| compound | space group | functional | result |
|---|---|---|---|
| trigonal PrNdGeI2 | P3m1, no. 156 | r2SCAN+rVV10 | volume of the conventional unit cell 178.6 Å³; number of formula units Z 1 |
| rhombohedral Ti3Nb3Pd2 | R32, no. 155 | MS0 | conventional cell volume (hexagonal axes) 395.0 Å³; number of atoms in the cell 24 |